- BeScSi [No. 109]: r2SCAN magnetic moment 0.00 μB/formula unit